DFT results

compound, space group, case, experimental value, method, remark, result
PtSb₂Zr₆, #189, -, -, PBEsol+DMFT at 600 K with a fixed double counting, -, magnetic-ion contribution to the states at the poorer edge of the DMFT gap (0 if there is no gap or a wide band sets it) 0.00 %
AlBaCuSr, #160, -, -, r2SCAN+rVV10, -, bulk modulus K 15 GPa
MgP₄ (magnesium tetraphosphide), #14, "sulfur on the phosphorus site (S_P), 4e site (0.25, 0.21, 0.75)", -, HSE06 hybrid DFT, -, transition level ε(0/+) measured from the VBM 1.13 eV; transition level ε(0/+) measured down from the CBM 0.08 eV; transition level ε(-/0) measured from the VBM 1.15 eV; transition level ε(-/0) measured down from the CBM 0.05 eV
Ag₂CuF₄, #65, -, -, HSE06 hybrid DFT, -, calculated band gap Eg 2.76 eV
AcO₁₉Ta₇, #1, temperature: 300, -, r2SCAN meta-GGA, -, κL along c at 300 K (r2SCAN-BTE) 2.31 W m⁻¹ K⁻¹
NP₃Sr₆, #148, hole-type charge carriers, -, r2SCAN + SOC, "The undoped crystal's own electrons and holes change the coefficient by 10 μV/K or more up to 10¹⁸ per cm³ at 900 K, and the second set's often at heavier doping and lower temperature too. Those values hang on the gap, and on giving electrons and holes the same relaxation time. r2SCAN usually makes a gap too narrow; The holes are so heavy that they may hop rather than move in bands, which the calculation assumes", thermopower S with 1e+18 carriers/cm³ at 600 K 728 μV K⁻¹; thermopower S with 1e+19 carriers/cm³ at 600 K 530 μV K⁻¹; thermopower S with 1e+20 carriers/cm³ at 600 K 331 μV K⁻¹; thermopower S with 1e+21 carriers/cm³ at 600 K 129 μV K⁻¹
Ba₃S₅Si, #62, "barium vacancy hopping, ion charge: 2, path: the easiest", -, HSE06 on a learned potential's paths, -, migration energy barrier 1.03 eV
B₃H₁₂KSr, #33, -, -, r2SCAN meta-GGA, -, phonon free energy Fph(50 K) 190 meV atom⁻¹; phonon free energy Fph(100 K) 188 meV atom⁻¹; phonon free energy Fph(200 K) 180 meV atom⁻¹; phonon free energy Fph(298 K) 168 meV atom⁻¹; phonon free energy Fph(600 K) 108 meV atom⁻¹; phonon free energy Fph(1000 K) -10 meV atom⁻¹
Ti₃Pt₅ contact on ZnO(0001̄), -, -, -, r2SCAN meta-GGA, -, areal energy density of the interface 0.42 J m-2
AsHO₄Sr, #13, -, "AsHO4Sr (phase not stated): refractive index 1.65 (at 589 nm, least principal value)", r2SCAN shifted to the HSE06 gap, -, refractive index at 589 nm at 37° to the c axis 1.68; index of refraction along b at a wavelength of 589 nm 1.72; index of refraction at 39° to the a-axis for a wavelength of 589 nm 1.77
RbHSO₄ (rubidium hydrogen sulphate), #7, -, -, r2SCAN meta-GGA, -, average net Bader charge per Rb atom 0.92 e; average net Bader charge per H atom 0.67 e; average net Bader charge per S atom 4.04 e; average net Bader charge per O atom -1.41 e
AuGeMg₂, #123, -, -, r2SCAN meta-GGA, -, E_form -0.32 eV atom⁻¹
CsHSO4, P21/c, -, density 3.352 g/cm³ (289 K), r2SCAN meta-GGA, -, E_above_hull 0.0 meV atom⁻¹; crystal binding energy relative to isolated atoms 4.15 eV atom⁻¹; density 3.32 g/cc
Mg₃Nb₂O₈ (010) surface, #64, "terminated by O over MgNb, from the bulk band edges", -, HSE06 hybrid DFT, -, VBM depth below vacuum 9.62 eV
O₄Pt, #12, -, -, r2SCAN+rVV10, -, Pt 5d electron count per atom (filled states) 7.6; occupied Pt 5d band center relative to the valence band maximum -3.71 eV; O 2p electron count per atom (filled states) 4.3; occupied O 2p band center relative to the valence band maximum -4.56 eV
CdSn₀.₃₆₇Si₀.₆₃₃P₂, #122, randomly substituted solid solution, -, HSE06 hybrid DFT, -, calculated energy gap including spin-orbit interaction 2.00 eV
GdPaO4, R-3m, -, -, r2SCAN meta-GGA, -, magnetization M 0.00 μ_B/atom
ordered CdTe₀.₈₇₅Se₀.₁₂₅, #216, -, -, r2SCAN meta-GGA, -, per-axis u_rms of Se at T = 0 K 4.6 pm; per-axis u_rms of Se at T = 300 K 12.6 pm; per-axis u_rms of Cd at T = 0 K 4.8 pm; per-axis u_rms of Cd at T = 300 K 15.1 pm; per-axis u_rms of Te at T = 0 K 4.2 pm; per-axis u_rms of Te at T = 300 K 12.9 pm
NbO₅Ta, #9, -, -, r2SCAN meta-GGA, -, atomic volume 13.0 A^3/atom
AsO₅Pu, #15, -, -, r2SCAN meta-GGA, -, bulk modulus divided by modulus of rigidity 1.58; speed of longitudinal sound waves 3.57 km/s; S-wave velocity VS 2.09 km/s; vm 2.32 km/s; Debye temperature 276 K; minimum phonon thermal conductivity 0.69 W m⁻¹ K⁻¹
ZnNi5, Cmmm, -, -, r2SCAN meta-GGA, -, magnetization M 0.45 μ_B/atom
CuPdSi, #129, -, -, r2SCAN meta-GGA, -, Pd 4d electron count per atom (filled states) 9.3; occupied Pd 4d band center relative to the Fermi level -4.25 eV; Cu 3d electron count per atom (filled states) 9.7; occupied Cu 3d band center relative to the Fermi level -4.18 eV; Si 3p electron count per atom (filled states) 3.1; occupied Si 3p band center relative to the Fermi level -4.68 eV
La6SnO12, P-1, -, -, r2SCAN meta-GGA, -, modulus of rigidity 50.7 GPa; modulus of elasticity in tension 134 GPa; Poisson's ratio (μ) 0.32; density 6.13 g/cc; hydrostatic bulk modulus 127 GPa; universal anisotropy 0.26
Li2TeO3, C2/c, electrons, -, r2SCAN + SOC, -, thermopower S with 1e+18 carriers/cm³ at 300 K -632 μV K⁻¹; thermopower S with 1e+19 carriers/cm³ at 300 K -434 μV K⁻¹; thermopower S with 1e+20 carriers/cm³ at 300 K -236 μV K⁻¹; thermopower S with 1e+21 carriers/cm³ at 300 K -55 μV K⁻¹